{"compound": "Rh", "space_group": "Fm-3m", "method": "GFN1-xTB (tight binding)", "unit cell volume [Å³]": 57.00, "number of atoms in the cell": 4}
{"compound": "triclinic C16H14IN3S2", "space_group": "#1", "method": "r2SCAN+D3(BJ)-ATM", "unit cell volume [Å³]": 407.0, "number of formula units Z": 1}
{"compound": "CdI2-type hafnium disulfide", "method": "rev-vdW-DF2", "conventional cell volume (3 atoms) [Å³]": 65.96}
{"compound": "Cd3Sn3BiAs2Sb3", "space_group": "Cm", "method": "HISS", "unit-cell volume (24 atoms) [Å³]": 781.6}
{"compound": "trigonal Ag6Al5InO12", "space_group": "#162", "method": "DFT-PBEsol", "volume of the unit cell (Z = 1) [Å³]": 276.1}
{"compound": "rhombohedral Y2Sc3Ni3", "space_group": "#160", "method": "DFT-r2SCAN", "cell volume V (hexagonal axes, Z = 9) [Å³]": 1400}
{"compound": "tetragonal Na2GeMoN4", "space_group": "#82", "method": "SOGGA", "volume of the unit cell (16 atoms) [Å³]": 225.4}
{"compound": "trigonal Ca2IrZn6", "space_group": "#164", "method": "DFT-r2SCAN", "conventional cell volume (9 atoms) [Å³]": 159.5}
{"compound": "wurtzite MgSe", "space_group": "P63mc", "method": "DFT-PBE", "unit-cell volume [Å³]": 107.6, "number of formula units Z": 2}
{"compound": "CdI2-type magnesium iodide", "space_group": "#164", "method": "MACE-MPA-0 (a learned potential that was trained on PBE), at its own relaxed structure and not DFT's", "volume of the unit cell [Å³]": 130.9, "number of formula units Z": 1, "volume per atom [Å³]": 43.62}
{"compound": "orthorhombic Pt2CuGa", "space_group": "#69", "method": "DFT-PBEsol", "volume of the unit cell (16 atoms) [Å³]": 220.1, "volume per atom [Å³]": 13.76}
{"compound": "orthorhombic NaCu2PSe2S2", "space_group": "#42", "method": "DFT (LDA)", "volume of the unit cell [Å³]": 626.5, "number of formula units Z": 4}
{"compound": "rhombohedral LiSbSe2", "space_group": "#166", "method": "DFT-r2SCAN", "volume of the conventional unit cell (hexagonal axes) [Å³]": 278.6, "number of formula units Z": 3}
{"compound": "rhombohedral Ca2LaN2", "space_group": "#166", "method": "r2SCAN+D3(BJ)", "cell volume (hexagonal axes, Z = 3) [Å³]": 327.9}
{"compound": "trigonal SbGaP2", "space_group": "#156", "method": "DFT-PBE", "volume of the unit cell (8 atoms) [Å³]": 208.0}
{"compound": "rhombohedral Au4InGe", "space_group": "#146", "method": "DFT-r2SCAN", "unit-cell volume (hexagonal axes, 18 atoms) [Å³]": 346.0, "volume per atom [Å³]": 19.22}